DFT results

| crystal | space group | case | functional | AMSET-predicted Seebeck coefficient α at n$_h$ = 10¹⁹ cm⁻³ and T = 600 K [uV/K] | (S²σ)_max for hole doping (AMSET, T = 600 K) [μW/(cm K²)] | AMSET best-axis power factor S²σ at optimal hole doping at 600 K [μW/(cm K²)] | AMSET peak σS² along the most favorable axis divided by σS² along the least favorable axis at equal p-type doping and 600 K | p-type zT_max at 600 K for an assumed κ$_{lat}$ |
|---|---|---|---|---|---|---|---|---|
| Rb2LiSb | P63/mmc | temperature: 600, bands: hse06, carriers: holes, doping: 19 | AMSET without the carriers' screening of phonons (r²SCAN's bands fitted to HSE06's, without spin-orbit coupling) | 479 | 4.4 | 5.9 | 4.2 | 0.23 |